Simulation summary

Formula & Space group & System & Theory & Remark & Result \\
\hline
Rh2CuAl3 & P-3m1 & - & PBEsol & - & near-Fermi-level density of states (DOS, window half-width ≈ 0.2 eV) 0.463 states/eV per atom; Drude plasma energy ħω_p averaged over directions 6.263 eV; intraband plasma frequency ωp (E ∥ ab) 6.268 eV; unscreened plasma frequency along c 6.253 eV; direction-averaged resistivity scaling figure of merit (ρ0λ) 8.763 10⁻¹⁶ Ω m²; basal-plane ρλ 8.884 10⁻¹⁶ Ω m² \\
MnFeSi2 & P4/mmm & - & OFR2 & - & near-Fermi-level density of states (DOS, window half-width ≈ 0.2 eV) 0.777 states/eV per atom; average vF 3.270 10⁵ m/s \\
NiPSe & P3m1 & on the lattice of NiPTe & LDA & - & near-Fermi-level density of states (DOS, window half-width ≈ 0.2 eV) 0.355 states/eV per atom; average vF 6.288 10⁵ m/s \\
SrPb2SnO & P4/mmm & on the lattice of Ba2SrSnO & vdW-DF-cx & doubtful & near-Fermi-level density of states (DOS, window half-width ≈ 0.2 eV) 0.272 states/eV per atom \\
Co2PdPt5 & I4/mmm & +2.4% uniaxial strain along [001], other dimensions held & LDA (VWN) & - & near-Fermi-level density of states (DOS, window half-width ≈ 0.2 eV) 1.548 states/eV per atom; spin polarization around the Fermi energy -48.31 %; largest local magnetic moment (spin contribution) 1.973 μ_B \\
ordered Hf2In0.5Ga0.5 & Cmmm & +1.2% uniaxial strain along [010] & PBEsol & - & near-Fermi-level density of states (DOS, window half-width ≈ 0.2 eV) 0.424 states/eV per atom; elastic strain energy 0.384 meV/atom; longitudinal stress in uniaxial tension (+) or compression (−) 0.419 GPa \\
Hf6ZrTiN2 & P4/mmm & - & r2SCAN & - & near-Fermi-level density of states (DOS, window half-width ≈ 0.2 eV) 0.832 states/eV per atom \\
Lu2SiS & R-3m & - & WC & - & near-Fermi-level density of states (DOS, window half-width ≈ 0.2 eV) 0.286 states/eV per atom; average vF 4.655 10⁵ m/s \\
Ti2Co2Al & Immm & - & LDA & - & near-Fermi-level density of states (DOS, window half-width ≈ 0.2 eV) 0.732 states/eV per atom \\
ZrMoZn4 & F-43m & -0.5% biaxial strain in the (111) plane & LAK & - & near-Fermi-level density of states (DOS, window half-width ≈ 0.2 eV) 0.388 states/eV per atom \\
Cr2Rh2C & - & (10-11)-oriented slab, about 9 Å thick (on the ordered crystal's own axes), with Mo for the outermost Cr & HSE06 & - & near-Fermi-level density of states (DOS, window half-width ≈ 0.2 eV) 0.674 states/eV per atom \\
PtPd6Cu & P4/mmm & on the lattice of PtPd6Au & PBEsol & - & near-Fermi-level density of states (DOS, window half-width ≈ 0.2 eV) 1.796 states/eV per atom \\
NbSnS2Se2 & P-3m1 & - & rVV10 & - & near-Fermi-level density of states (DOS, window half-width ≈ 0.2 eV) 0.415 states/eV per atom \\
CrVHfN3 & P3m1 & - & WC & - & near-Fermi-level density of states (DOS, window half-width ≈ 0.2 eV) 0.452 states/eV per atom; spin polarization around the Fermi energy -4.14 %; largest local magnetic moment (spin contribution) 2.015 μ_B \\
Ti2TaCo3(101) surface & P4/mmm & 8.2 Å film & PBEsol & - & near-Fermi-level density of states (DOS, window half-width ≈ 0.2 eV) 0.858 states/eV per atom \\
HfCuAl & Immm & on the lattice of HfCuZn & vdW-DF2 & - & near-Fermi-level density of states (DOS, window half-width ≈ 0.2 eV) 0.794 states/eV per atom \\
Sn2Si3C3 & Pm & +0.5% biaxial strain in the (100) plane & rSCAN & - & near-Fermi-level density of states (DOS, window half-width ≈ 0.2 eV) 0.174 states/eV per atom \\
MgZrFe4 & F-43m & - & LDA & - & near-Fermi-level density of states (DOS, window half-width ≈ 0.2 eV) 0.792 states/eV per atom; spin polarization around the Fermi energy 1.37 %; largest local magnetic moment (spin contribution) 1.300 μ_B \\
HfV2WN2 & P4mm & (110) surface, 8.7 Å film & PBEsol & - & near-Fermi-level density of states (DOS, window half-width ≈ 0.2 eV) 0.697 states/eV per atom \\
Sc4NS(010) surface & C2/m & 6.7 Å film & PBEsol & - & near-Fermi-level density of states (DOS, window half-width ≈ 0.2 eV) 0.991 states/eV per atom \\
TiAgZnAl & F-43m & - & AM05 & - & near-Fermi-level density of states (DOS, window half-width ≈ 0.2 eV) 0.821 states/eV per atom; average vF 2.402 10⁵ m/s \\
CoPtGeSi3 & R3m & - & r2SCAN-L & - & near-Fermi-level density of states (DOS, window half-width ≈ 0.2 eV) 0.229 states/eV per atom \\
CeCuOTe & P4/nmm & - & PBEsol+SOC & - & near-Fermi-level density of states (DOS, window half-width ≈ 0.2 eV) 1.614 states/eV per atom; largest local magnetic moment (spin contribution) 0.847 μ_B; maximum absolute m_orb over all atomic sites 0.835 μ_B \\
Cr3Al4 & I4/mmm & -2.4% biaxial strain in the (001) plane, other dimensions held & SCAN+rVV10 & - & near-Fermi-level density of states (DOS, window half-width ≈ 0.2 eV) 0.318 states/eV per atom; spin polarization around the Fermi energy -20.84 %; largest local magnetic moment (spin contribution) 2.145 μ_B \\
Al4Pb & I4/m & - & SOGGA & - & near-Fermi-level density of states (DOS, window half-width ≈ 0.2 eV) 0.447 states/eV per atom \\
VW2NbC4 & Cmmm & - & HSE12s & - & near-Fermi-level density of states (DOS, window half-width ≈ 0.2 eV) 0.381 states/eV per atom \\
V2MoS6 & P-6m2 & - & LDA & - & near-Fermi-level density of states (DOS, window half-width ≈ 0.2 eV) 0.592 states/eV per atom; spin polarization around the Fermi energy -16.78 %; largest local magnetic moment (spin contribution) 0.382 μ_B \\
rock-salt hafnium monocarbide & Fm-3m & - & BLYP & - & near-Fermi-level density of states (DOS, window half-width ≈ 0.2 eV) 0.136 states/eV per atom \\
Cs2NbCl4I2(100) surface & I4/mmm & 7.7 Å film & r2SCAN & - & near-Fermi-level density of states (DOS, window half-width ≈ 0.2 eV) 1.145 states/eV per atom \\
CoCu2(001) surface & P2/m & 12.3 Å film & HSE06 & - & near-Fermi-level density of states (DOS, window half-width ≈ 0.2 eV) 0.283 states/eV per atom; spin polarization around the Fermi energy -26.18 %; largest local magnetic moment (spin contribution) 2.190 μ_B \\
PdAu2In & Fm-3m & - & r2SCAN & - & near-Fermi-level density of states (DOS, window half-width ≈ 0.2 eV) 0.317 states/eV per atom; average vF 12.07 10⁵ m/s; structural energy difference relative to the P4/mmm form 57.61 meV/atom \\
CsCl-type rhodium aluminide & - & +2% biaxial strain in the (111) plane & HSE06 & - & near-Fermi-level density of states (DOS, window half-width ≈ 0.2 eV) 0.181 states/eV per atom; average vF 7.645 10⁵ m/s; elastic strain energy 13.02 meV/atom; mean biaxial stress (tension positive) 7.837 GPa \\